## rhombohedral NiInF$_{6}$ in R$\bar{3}$, Pb substitutional on In, 1/4 substitution
r²SCAN results
unit-cell edge length a: 5.079 Å
c-axis lattice parameter: 13.86 Å
average bond length at the dopant site (6 nearest neighbors): 2.079 Å
volume change per atom: 1.029 %

## triclinic VCd$_{2}$CsCl$_{8}$ in P$\bar{1}$
r²SCAN+U+rVV10 shifted to the HSE06 gap results
n (λ = 589 nm, E at 28° to a): 1.79
n (λ = 589 nm, E at 50° to c): 1.86
n (λ = 589 nm, E at 42° to c): 1.88

## RbLaHgTe3 in Cmcm
r²SCAN+SOC results
SOC-corrected r2SCAN band gap: 1.19 eV

## rhombohedral InK$_{2}$AsI$_{6}$ in R3
HSE06 results
volume: 44 A^3/atom

## monoclinic AuMgF$_{4}$ in P2$_{1}$/c
LDA results
density of states within about 0.4 eV of the Fermi energy: 0.302 states/eV per atom

## a-Ga$_{11}$Ge$_{31}$Te$_{10}$Se$_{48}$ (at.%)
r²SCAN+rVV10 results
remark: a learned potential made the glass
density ρ: 4.751 g cm⁻³
modulus of elasticity in tension: 25.729 GPa
average CN: 2.920
average nearest-neighbor bond length: 2.483 Å
E$_{form}$: -0.247 eV atom⁻¹

## Pt on amorphous HfSiO4
r²SCAN with HSE06 band edges results
remark: a learned potential made the glass; doubtful
Φ$_{Bp}$: 3.46 eV

## orthorhombic Zr$_{2}$Hf$_{2}$CN$_{3}$ in Cmmm
MACE-MPA-0 (machine-learned potential) results
isotropic shear modulus μ (Hill approximation): 156.6 GPa
Hill-averaged Young's modulus: 392.3 GPa
polycrystalline Poisson's ratio ν (Hill average): 0.253
polycrystalline longitudinal sound velocity: 6.812 km/s
v$_{t}$ (polycrystal): 3.918 km/s
Debye temperature (elastic): 564.6 K

## Ba4Cu3 in C2/m
PET-OMat-S (machine-learned potential) results
volume: 38 A^3/atom

## hexagonal Bi$_{2}$AlLa in P6/mmm
r²SCAN+rVV10 results
calculated E$_{gap}$: 0.0 eV

## monoclinic Sn$_{2}$GaLa$_{2}$ in C2/m
r²SCAN results
mean Bader charge on lanthanum atoms: 1.38 e
mean Bader charge on gallium atoms: -0.61 e
mean Bader charge on tin atoms: -1.08 e

## trigonal PuCrCdO$_{6}$ in P$\bar{3}$1c
r²SCAN shifted to the HSE06 gap results
calculated offset of the absorption onset above the band gap: 0.06 eV
direct-transition absorption onset at α = 10 × 10⁴ cm⁻¹: 1.83 eV
direct absorption coefficient at 589 nm: 26 per μm
η$_{max}$ of an ideal 0.5 μm thick solar cell (direct transitions only): 27.5 %

## cubic ordered Ta$_{0.5}$Nb$_{0.5}$Al$_{2}$ in F$\bar{4}$3m
GGA-PBEsol results
incompressibility: 152 GPa

## orthorhombic SnBeRb$_{2}$Te$_{4}$ in Fddd
r²SCAN+rVV10 results
calculated direct gap E$_{g}$^dir: 1.42 eV
calculated band gap with SOC: 1.15 eV

## C17H16ClN2O2P in P-1
r²SCAN+rVV10 results
effective mass of holes at 13° to the a-axis: 1.8 m_0
hole effective mass at 14° from the normal to the ac plane: 7.6 m_0

## orthorhombic W$_{2}$NbTaB$_{4}$ in Pmm2
r²SCAN results
volume: 11 A^3/atom